Calculated properties

PBE0 gives antifluorite Li2S (Fm-3m) a calculated bandgap of 5.02 eV.